First-principles data

1. YbGa in Pm-3m, (110) surface, 5.0 Å film: MS-PBEl work function Φ 2.9 eV
2. Co₃TlAl₂ in P4/mmm: DFT-LDA lowest optical phonon frequency at Γ (imaginary shown as negative) 87.90 1/cm
3. BeZnSi₂Sb₄ in I4̄: DFT (PBEsol) atomic volume 26 Å³/atom
4. LaPdSn in P6̄2m: r2SCAN meta-GGA density of states at the Fermi level 0.24 per eV per atom
5. Rh₂InSn₂ in Pmmn: r2SCAN meta-GGA density of states at the Fermi level with spin-orbit coupling 0.43 per eV per atom
6. KNaCuSi₄O₁₀ in P1̄, (001) facet, terminated by 2 O, with NaCu beneath, from the bulk band edges: r2SCAN meta-GGA surface electron affinity χ 4.6 eV
7. LaAm₅N₆ in C2/m: HSE06 hybrid DFT calculated band gap 0.0 eV
8. BaSrF4 in I41/amd: r2SCAN meta-GGA Sr–F nearest-neighbor distance 2.54 Å, Ba–F nearest-neighbor distance 2.65 Å
9. RhAsTe in P2₁3: r2SCAN meta-GGA max. phonon frequency 264 1/cm, highest LO phonon frequency at Γ 264 1/cm, average phonon frequency 179 1/cm, Debye temperature from the mean phonon frequency 343 K, widest gap in the phonon density of states 0 1/cm, ZPE 33.2 meV atom⁻¹
10. CuPbSeF in P4/nmm: r2SCAN meta-GGA lowest optical phonon frequency at Γ (imaginary shown as negative) 40.04 1/cm
11. Ca₄PuTe₅ in I4/mmm: r2SCAN+rVV10 ħω_p 0.92 eV, r.m.s. Fermi speed 2.49 ×10⁵ m/s, product of resistivity and mean free path 151 ×10⁻¹⁶ Ω m², smallest intraband plasma frequency 0.64 eV, max. plasma freq. 1.03 eV, ρλ product along the best axis 116 ×10⁻¹⁶ Ω m²
12. YCu₂Zn₄ in I4/mmm: r2SCAN meta-GGA resistivity–mean free path product along the worst axis 14.4 ×10⁻¹⁶ Ω m²